DFT results

FeMgP$_{4}$O$_{12}$ (space group C2/c, monoclinic) was studied in r2SCAN+U, where its constant-volume heat capacity (Cv, 50 K) equals 38 J/(mol K), its constant-volume heat capacity (Cv, 100 K) equals 106 J/(mol K), its constant-volume heat capacity (Cv, 200 K) equals 216 J/(mol K), its constant-volume heat capacity (Cv, 298 K) equals 283 J/(mol K), its constant-volume heat capacity (Cv, 600 K) equals 380 J/(mol K) and its constant-volume heat capacity (Cv, 1000 K) equals 419 J/(mol K).
Within r²SCAN, D022 Al$_{3}$Nb is found to have a constant-volume heat capacity (Cv, 50 K) of 7.6 J/(mol K), a constant-volume heat capacity (Cv, 100 K) of 36.8 J/(mol K), a constant-volume heat capacity (Cv, 200 K) of 73.6 J/(mol K), a constant-volume heat capacity (Cv, 298 K) of 86.4 J/(mol K), a constant-volume heat capacity (Cv, 600 K) of 96.4 J/(mol K) and a constant-volume heat capacity (Cv, 1000 K) of 98.4 J/(mol K).
Within r²SCAN, SrBiCuS$_{3}$ (strontium bismuth copper sulfide) (space group P2$_{1}$/m, monoclinic) is found to have a constant-volume heat capacity (Cv, 50 K) of 55.2 J/(mol K), a constant-volume heat capacity (Cv, 100 K) of 102.6 J/(mol K), a constant-volume heat capacity (Cv, 200 K) of 133.8 J/(mol K), a constant-volume heat capacity (Cv, 298 K) of 142.2 J/(mol K), a constant-volume heat capacity (Cv, 600 K) of 147.6 J/(mol K) and a constant-volume heat capacity (Cv, 1000 K) of 148.8 J/(mol K).
Within r²SCAN, anatase HfO$_{2}$ is found to have a constant-volume heat capacity (Cv, 50 K) of 9.6 J/(mol K), a constant-volume heat capacity (Cv, 100 K) of 25.2 J/(mol K), a constant-volume heat capacity (Cv, 200 K) of 45.9 J/(mol K), a constant-volume heat capacity (Cv, 298 K) of 57.0 J/(mol K), a constant-volume heat capacity (Cv, 600 K) of 69.3 J/(mol K) and a constant-volume heat capacity (Cv, 1000 K) of 72.6 J/(mol K). Measurements on HfO2 (phase not stated) find a heat capacity of 60.25 J/(mol K) (298.15 K).